At the r²SCAN level, trigonal ZrMnFe in P-3m1 shows a volume of the unit cell of 279.0 Å³, a number of atoms in the cell of 18 and a volume per atom of 15.50 Å³.

At the r²SCAN level, melilite Sr$_{2}$CoSi$_{2}$O$_{7}$ shows a volume of the unit cell (Z = 2) of 332.4 Å³ and a volume per atom of 13.85 Å³.